Calculated properties

[r2SCAN+U and HSE06] RbVF4·2H2O (C2/c): frequency ω of the strongest infrared-active mode = 3234 cm⁻¹, integrated intensity of the strongest infrared absorption band = 3620 km/mol, total intensity of the IR-active modes = 10636 km/mol, ω_LO,max = 3350 cm⁻¹